compound, space group, system, expt., theory, remark, result
hexagonal GaIrMn, P6_3/mmc, -, -, r2SCAN, -, volume 14.4 Å3/atom
tetragonal Mn2La2O3Te2, I4/mmm, on the lattice of La2Mn2O3Se2, -, WC, -, net magnetization 0.00 μB per atom
cubic BiY3LaTe3, Pm-3m, -, -, r2SCAN, -, shear elastic modulus 30 GPa; Young's modulus 76 GPa
tetragonal Ni2YP2, P4/nmm, -, -, r2SCAN, -, shortest Ni–P bond length 2.24 Å; shortest Y–P bond length 2.99 Å
orthorhombic Zn3SSe2, Imm2, -, -, EV93, -, theoretical band-gap energy 2.19 eV
LiBO2, I-42d, -, "LiBO2 (phase not stated): density = 2.18 g/cm³ (298 K, monoclinic)", r2SCAN, -, E_above_hull 0.0 meV/atom; E_coh per atom 5.92 eV/atom; theoretical density 2.90 g/cm³
monoclinic Pt2Nb3TiTa2, C2, -, -, HSE06, -, theoretical band-gap energy 0.00 eV
"I-42d ZnGeP2(101) covered by I-42d AgAlS2(101), fit 3", -, -, -, HSE06, this method missed its lab check, Ev(AgAlS2) - Ev(ZnGeP2) -0.62 eV; Ec(AgAlS2) - Ec(ZnGeP2) 0.70 eV
monoclinic Zn8CuNi2, C2/m, -, -, r2SCAN, -, electric field gradient Vzz at Ni 1.14 ×10²¹ V/m²; EFG asymmetry parameter η at the Ni site 0.71; absolute value of the nuclear quadrupole coupling constant of nickel 4.48 MHz; highest-frequency Ni NQR line 2.42 MHz; electric field gradient Vzz at Cu -1.34 ×10²¹ V/m²; EFG asymmetry parameter η at the Cu site 0.59
tetragonal CrBaO4, I4_1/a, -, CrBaO4 (Pnma): density = 4490 kg/m³ (293 K), r²SCAN+rVV10, -, theoretical density 4.56 g/cm³; energy above the convex hull of competing phases 31 meV/atom; E_coh per atom 5.47 eV/atom
trigonal SrZrAs2O8, P-3m1, -, -, r2SCAN, -, absolute value of the nuclear quadrupole coupling constant of zirconium 21.6 MHz; highest-frequency Zr NQR line 6.49 MHz; electric field gradient Vzz at As -9.33 ×10²¹ V/m²; EFG asymmetry parameter η at the As site 0.00; absolute value of the nuclear quadrupole coupling constant of arsenic 70.2 MHz; highest-frequency As NQR line 35.1 MHz
Ti2CF2, P-3m1, -, -, r2SCAN, -, formation enthalpy -2.41 eV/atom
Cu2B2Se3S, C2, -, -, "r²SCAN, averaged at 300 K, over all directions", -, ⟨mh*⟩ 0.48 m0
tetragonal Ag2BeBr4, I-42m, -, -, r2SCAN, -, volume 29.5 Å3/atom
film of V3B2 on AlGaN2(000-1), -, -, -, r²SCAN with HSE06 band edges, this method failed its lab check, Schottky barrier height for electrons 1.62 eV; Schottky barrier height for holes 2.56 eV
orthorhombic AlMnV2, Immm, -, -, r2SCAN, -, Néel temperature TN 1270 K; mean-field estimate of the ordering temperature 1840 K; Curie–Weiss temperature -1770 K; magnon bandwidth 527 meV; largest spin-wave velocity 120 km/s; lowest magnon propagation speed 96 km/s
tetragonal MgAgYF6, P4_2nm, "point defect H_{i}, in the growth that favours it most", -, r²SCAN with HSE06 band edges, -, defect formation energy E^f for a mid-gap Fermi level 2.15 eV
trigonal InGeS3, P-31m, -, -, LDA, -, lowest optical-branch frequency at the BZ center (negative for an imaginary mode) 42.65 cm^-1
monoclinic Ga2TeS2, Cc, "point defect Va_{S}, site 4a at 0.19 0.09 0.61", -, r²SCAN+rVV10 with HSE06 band edges, -, (+2/0) level relative to the valence band maximum 0.24 eV; (+2/0) level's depth below the conduction band minimum 2.29 eV; (0/-1) level relative to the valence band maximum 1.89 eV; (0/-1) level's depth below the conduction band minimum 0.64 eV; (-1/-2) level relative to the valence band maximum 1.93 eV; (-1/-2) level's depth below the conduction band minimum 0.60 eV
orthorhombic PtPdRh, Pmmn, -, -, r2SCAN, -, Rh 4d contribution to N(EF) in states per eV per Rh atom 1.85; Pd 4d contribution to N(EF) in states per eV per Pd atom 1.32; Pt 5d contribution to N(EF) in states per eV per Pt atom 1.35
triclinic CuSO4·5H2O, P-1, -, -, r²SCAN+rVV10, -, conduction-band density-of-states effective mass 14 m0; effective density of states at the conduction band edge at room temperature 1.3e+21 cm⁻³; separation between the lowest conduction band and the next one of the same spin 0.11 eV; energy of the opposite-spin conduction band minimum above the CBM 3.08 eV; mh 35 m0; valence-band density-of-states effective mass 11 m0
tetragonal Mg4BaGe3, P4/mmm, -, -, r2SCAN, -, mean phonon frequency 172 cm^-1; TD derived from the average phonon frequency 330 K; largest frequency gap in the phonon band structure 13 cm^-1; zero-point energy (ZPE) 32.0 meV/atom; constant-volume specific heat capacity at 298 K 0.413 J/(g K)
C7H15N3O5, P21, -, -, r²SCAN+rVV10, -, formation enthalpy -0.53 eV/atom
Bi2S6O21, P-1, -, -, HSE06, -, theoretical min. direct gap 5.99 eV; theoretical fundamental gap including spin–orbit effects 4.77 eV; theoretical minimum direct band gap with spin-orbit coupling 4.77 eV